Computed values

tetragonal Rb₂CaBr₂I₂ [I4/mmm, #139] by DFT-r2SCAN -> electron effective mass 0.35 m₀
rock-salt ZnO [Fm-3m, #225] by DD-RSH-CAM with spin-orbit coupling -> computed energy band gap 3.94 eV; vs experiment: ZnO (phase not stated): band gap 3.2 eV (near room temperature)
cubic Li₂O [Fm-3m, #225] by DFT-r2SCAN -> crystal density 2.06 g/cm³, atomisation energy per atom 3.97 eV/atom; vs experiment: density 2.013 g/cm³ (CaF2 type), cohesive energy 3.99 eV per atom (atomization enthalpy at 298 K, from measured heats, thermochemical cycle)
tetragonal RuSe [P4/nmm, #129] by r²SCAN+rVV10 -> principal EFG component Vzz at the Ru site 3.65 ×10²¹ V/m², η of the EFG at Ru 0.00, magnitude of CQ(Ru) 40.6 MHz, max. NQR freq. (Ru) 12.2 MHz, principal EFG component Vzz at the Se site -10.1 ×10²¹ V/m², η of the EFG at Se 0.00
orthorhombic Cr₃Co₃B₄ [Amm2, #38] by DFT-r2SCAN -> stiffness matrix element C44 177 GPa, stiffness matrix element C55 210 GPa, stiffness matrix element C66 228 GPa
tetragonal Pd₁₅In₄Bi [P4/mmm, #123] by DFT-r2SCAN -> mean atomic volume 16.2 Å^3/atom
Na2ScCrSe4 [P2/m], Co substituting for Cr, 1 in 4 by DFT-PBEsol -> total spin magnetic moment of the cell 9 μB, largest single-site spin moment (m_max) 2.921 μB
orthorhombic CeRuRh [Imma, #74] by DFT-r2SCAN -> mean atomic volume 17.8 Å^3/atom
monoclinic RbLiUCl₅ [C2/c, #15] by r²SCAN+U -> average Bader volume of Rb 29.8 Å³, average Bader volume of Li 3.8 Å³, average Bader volume of U 21.8 Å³, average Bader volume of Cl 37.9 Å³
orthorhombic PtTe [Cmcm, #63] by DFT-r2SCAN -> ħω_p (intraband, unscreened) 6.25 eV, minimum Drude plasma frequency over polarization directions 2.92 eV, lowest volume plasmon energy Ep 17.43 eV, plasmonic figure of merit −ε′/ε″ at 633 nm 0.47, solar absorptance of an opaque sample 38 %
Ti6TaCo5 [Immm] by DFT-r2SCAN -> absolute value of the spin moment μS at the Ti site (SOC included) 0.34 μB, spin contribution to the total magnetic moment with SOC 2.79 μB per formula unit
MgZrAg [P4/nmm] by HISS -> computed energy band gap 0.00 eV
Ir3Fe3Cu2 [Cmmm] by DFT-HSE06 -> average DOS within approximately ±0.2 eV of the Fermi level 0.352 states/eV per atom, spin polarization near the Fermi level -24.32 %, largest single-site spin moment (m_max) 3.561 μB
ZrSi₂ (010) on NaCl (100) by r²SCAN+rVV10 -> shortest interfacial contact distance 2.80 Å
Ag3MoBr2Cl6 [C2/m] by r²SCAN+U+rVV10 -> bare plasma frequency ωpl 0.58 eV, square root of the mean-square Fermi velocity 1.39 ×10⁵ m/s, bulk resistivity × electron mean free path 226 ×10⁻¹⁶ Ω m², minimum plasma frequency 0.38 eV, maximum plasma frequency 0.83 eV, ρλ product along the best axis 124 ×10⁻¹⁶ Ω m²
(110)-oriented cubic PtZnIn surface [F-43m, #216], thickness t = 10.9 Å by TM -> electron work function 4.33 eV